Calculations on Ni₂RuIrAl₄ (space group #166) with r2SCAN (remark: metallic, and in good metals electrons carry most of the heat) yield a longitudinal sound velocity of 5.56 km/s and a minimum phonon thermal conductivity of 1.1 W/mK.